Computed values

Task: estimate the hybrid DFT (HSE06) result for B on S's site in Sr3B2S6 in C2/c (site 8f at 0.22 0.31 0.78) (remark: further charges may be stable).
Answer: trap level Et − Ev (3+/2+) 0.73 eV and trap depth Ec − Et (3+/2+) 2.57 eV

Task: estimate the r2SCAN with HSE06 band edges result for a Li dopant on a Zn site (Li_Zn) in clinopyroxene ZnCaGe2O6 (remark: further charges may be stable).
Answer: trap level Et − Ev (0/−) 0.99 eV and trap depth Ec − Et (0/−) 3.52 eV

Task: estimate the r2SCAN with HSE06 band edges result for Pr on Cu's site in Cu2MgTiS4 in I-42m (remark: further charges may be stable; 4f levels left out).
Answer: trap level Et − Ev (2+/+) 1.35 eV, trap depth Ec − Et (2+/+) 0.59 eV, trap level Et − Ev (+/0) 1.66 eV and trap depth Ec − Et (+/0) 0.29 eV

Task: estimate the r2SCAN+rVV10 with HSE06 band edges result for a Nb dopant on a Ti site (Nb_Ti) in TiBa4Sb4 in P42/nmc (remark: further charges may be stable).
Answer: trap level Et − Ev (+/0) 0.88 eV and trap depth Ec − Et (+/0) 0.20 eV

Task: estimate the r2SCAN with HSE06 band edges result for a F dopant on an O site (F_O) in weberite-type TaY3O7 in C2221 (site 8c at 0.18 0.37 0.54).
Answer: trap level Et − Ev (+/0) 3.91 eV and trap depth Ec − Et (+/0) 1.23 eV

Task: estimate the hybrid DFT (HSE06) result for H at an interstitial site (H_i) in NaBS2O8 in P2/c.
Answer: trap level Et − Ev (+/−) 4.85 eV and trap depth Ec − Et (+/−) 3.39 eV

Task: estimate the r2SCAN+rVV10 with HSE06 band edges result for a native Te interstitial (Te_i) in ZrOTe in P4/nmm.
Answer: trap level Et − Ev (2+/+) 1.12 eV, trap depth Ec − Et (2+/+) 0.17 eV, trap level Et − Ev (+/0) 1.25 eV and trap depth Ec − Et (+/0) 0.04 eV

Q: What does r2SCAN+rVV10 with HSE06 band edges give for a F-on-C antisite (F_C) in Sc2CF2 in P-3m1 (remark: further charges may be stable)?
A: The trap level Et − Ev (3+/2+) is 1.47 eV, the trap depth Ec − Et (3+/2+) is 0.38 eV, the trap level Et − Ev (2+/+) is 1.70 eV and the trap depth Ec − Et (2+/+) is 0.15 eV.

Q: What does DD-RSH-CAM give for a Sr dopant on an Ag site (Sr_Ag) in HgCuAgGeS4 in I-4?
A: The trap level Et − Ev (+/0) is 1.34 eV and the trap depth Ec − Et (+/0) is 0.00 eV.

Q: What does DFT (r2SCAN) give for P on O's site in amorphous SiO2 (mean over sites) (remark: the same calculation in HSE06 failed its lab check; a learned potential made the glass)?
A: The trap level Et − Ev (+/0) is 1.66 eV and the trap level Et − Ev (0/−) is 4.02 eV.

Task: estimate the hybrid DFT (HSE06) result for a Zr dopant on a Ho site (Zr_Ho) in CuHoS2 in Pnma (remark: further charges may be stable; 4f levels left out).
Answer: trap level Et − Ev (+/0) 1.79 eV, trap depth Ec − Et (+/0) 0.84 eV, trap level Et − Ev (0/−) 2.48 eV and trap depth Ec − Et (0/−) 0.14 eV

Task: estimate the r2SCAN with HSE06 band edges result for an Al dopant on a Zn site (Al_Zn) in ordered Cd0.75Zn0.25S in P-43m.
Answer: trap level Et − Ev (+/0) 2.30 eV and trap depth Ec − Et (+/0) 0.03 eV

Q: What does hybrid DFT (HSE06) give for a F dopant on an I site (F_I) in Nb3TeI7 in P3m1 (site 3d at 0.83 0.17 0.74)?
A: The trap level Et − Ev (+/0) is 0.20 eV and the trap depth Ec − Et (+/0) is 0.96 eV.

Q: What does r2SCAN with HSE06 band edges give for a vacant S site (Va_S) in HfInCuS4 in Imma (site 8i at 0.25 0.25 0.01) (remark: further charges may be stable)?
A: The trap level Et − Ev (2+/0) is 1.10 eV and the trap depth Ec − Et (2+/0) is 0.20 eV.

Q: What does hybrid DFT (HSE06) give for F on Te's site in AgCuAl2Te4 in I-4?
A: The trap level Et − Ev (+/−) is 1.25 eV, the trap depth Ec − Et (+/−) is 0.87 eV, the trap level Et − Ev (−/2−) is 1.99 eV and the trap depth Ec − Et (−/2−) is 0.13 eV.

Q: What does r2SCAN+rVV10 with HSE06 band edges give for an Al dopant on a Hf site (Al_Hf) in ordered Hf0.75Zr0.25S2 in R-3m (remark: further charges may be stable)?
A: The trap level Et − Ev (+/−) is 0.20 eV and the trap depth Ec − Et (+/−) is 1.50 eV.